Computed values

- orthorhombic Y3Mg2C [Cmmm, orthorhombic]: DFT-r2SCAN distance to the convex hull 45 meV/atom, E_coh per atom 4.12 eV per atom, DOS at the Fermi level 0.63 per eV per atom, bare electronic specific heat coefficient γ 8.88 mJ/(mol K²), ρ 3.64 g/cm^3
- monoclinic Nb2CuAs [P2_1/m, monoclinic]: DFT-r2SCAN distance to the convex hull 78 meV/atom, E_coh per atom 5.31 eV per atom, DOS at the Fermi level 0.30 per eV per atom, bare electronic specific heat coefficient γ 2.88 mJ/(mol K²), ρ 8.59 g/cm^3
- tetragonal Ti2Ni2PtCuAl2 [P-4m2, tetragonal]: DFT-r2SCAN distance to the convex hull 44 meV/atom, E_coh per atom 5.09 eV per atom, DOS at the Fermi level 0.57 per eV per atom, bare electronic specific heat coefficient γ 10.72 mJ/(mol K²), ρ 8.13 g/cm^3, ΔEf with SOC -0.656 eV per atom
- tetragonal SrMg2SnGe [I4mm, tetragonal]: DFT-r2SCAN distance to the convex hull 23 meV/atom, E_coh per atom 2.98 eV per atom, DOS at the Fermi level 0.24 per eV per atom, bare electronic specific heat coefficient γ 2.90 mJ/(mol K²), ρ 4.23 g/cm^3, ΔEf with SOC -0.507 eV per atom
- hexagonal CaYGa4 [P6/mmm, hexagonal]: DFT-r2SCAN distance to the convex hull 8 meV/atom, E_coh per atom 3.61 eV per atom, DOS at the Fermi level 0.24 per eV per atom, bare electronic specific heat coefficient γ 3.42 mJ/(mol K²), ρ 5.16 g/cm^3
- MnNi7As2 [I4/mmm]: DFT-r2SCAN distance to the convex hull 49 meV/atom, E_coh per atom 4.34 eV per atom, DOS at the Fermi level 0.62 per eV per atom, bare electronic specific heat coefficient γ 14.5 mJ/(mol K²), ρ 8.24 g/cm^3
- BaIn2Ga [Amm2]: DFT-r2SCAN distance to the convex hull 127 meV/atom, E_coh per atom 2.86 eV per atom, DOS at the Fermi level 0.42 per eV per atom, bare electronic specific heat coefficient γ 3.96 mJ/(mol K²), ρ 6.33 g/cm^3
- tetragonal Sc5MgIr4 [P4/mmm, tetragonal]: DFT-r2SCAN distance to the convex hull 31 meV/atom, E_coh per atom 5.95 eV per atom, DOS at the Fermi level 0.37 per eV per atom, bare electronic specific heat coefficient γ 8.8 mJ/(mol K²), ρ 9.46 g/cm^3, ΔEf with SOC -0.904 eV per atom
- tetragonal Sc2MoNi9 [P4/mmm, tetragonal]: DFT-r2SCAN distance to the convex hull 27 meV/atom, E_coh per atom 4.89 eV per atom, DOS at the Fermi level 0.32 per eV per atom, bare electronic specific heat coefficient γ 9.2 mJ/(mol K²), ρ 8.17 g/cm^3
- orthorhombic La3SnO [Cmmm, orthorhombic]: r2SCAN+rVV10 distance to the convex hull 58 meV/atom, E_coh per atom 5.47 eV per atom, DOS at the Fermi level 0.71 per eV per atom, bare electronic specific heat coefficient γ 8.40 mJ/(mol K²), ρ 7.04 g/cm^3, ΔEf with SOC -1.666 eV per atom
- orthorhombic LaCu10Ag [Pmmm, orthorhombic]: DFT-r2SCAN distance to the convex hull 75 meV/atom, E_coh per atom 3.83 eV per atom, DOS at the Fermi level 0.30 per eV per atom, bare electronic specific heat coefficient γ 8.4 mJ/(mol K²), ρ 8.47 g/cm^3
- SrCo4As12 [Im-3]: DFT-r2SCAN distance to the convex hull 51 meV/atom, E_coh per atom 3.59 eV per atom, DOS at the Fermi level 0.33 per eV per atom, bare electronic specific heat coefficient γ 13.4 mJ/(mol K²), ρ 7.01 g/cm^3
- Ruddlesden–Popper Sr3Rh2O7: DFT-r2SCAN distance to the convex hull 10 meV/atom, E_coh per atom 5.07 eV per atom, DOS at the Fermi level 0.37 per eV per atom, bare electronic specific heat coefficient γ 10.6 mJ/(mol K²), ρ 6.15 g/cm^3
- tetragonal Sr2Cu4AgSb3 [P-4m2, tetragonal]: DFT-r2SCAN distance to the convex hull 48 meV/atom, E_coh per atom 3.43 eV per atom, DOS at the Fermi level 0.26 per eV per atom, bare electronic specific heat coefficient γ 6.0 mJ/(mol K²), ρ 6.95 g/cm^3, ΔEf with SOC -0.466 eV per atom
- monoclinic Y6As2P3Se [C2/m, monoclinic]: DFT-r2SCAN distance to the convex hull 4 meV/atom, E_coh per atom 5.53 eV per atom, DOS at the Fermi level 0.16 per eV per atom, bare electronic specific heat coefficient γ 4.6 mJ/(mol K²), ρ 5.00 g/cm^3
- monoclinic Ca8Ag2Au [C2/m, monoclinic]: DFT-r2SCAN distance to the convex hull 55 meV/atom, E_coh per atom 2.60 eV per atom, DOS at the Fermi level 0.71 per eV per atom, bare electronic specific heat coefficient γ 18.3 mJ/(mol K²), ρ 3.23 g/cm^3, ΔEf with SOC -0.257 eV per atom